Simulation summary

Fe3Si4 [C2/m] was studied in DFT (r2SCAN), where its formation energy relative to the convex hull equals 200 meV atom⁻¹, its cohesive energy E_c equals 4.75 eV/atom, its density of states at the Fermi level equals 0.31 per eV per atom, its band-structure Sommerfeld coefficient γ_band equals 5.11 mJ/(mol K²) and its volumetric mass density equals 5.06 g cm⁻³. monoclinic Ag3Zn [C2/m] was studied in DFT (r2SCAN), where its formation energy relative to the convex hull equals 15 meV atom⁻¹, its cohesive energy E_c equals 2.53 eV/atom, its density of states at the Fermi level equals 0.26 per eV per atom, its band-structure Sommerfeld coefficient γ_band equals 2.44 mJ/(mol K²) and its volumetric mass density equals 9.79 g cm⁻³.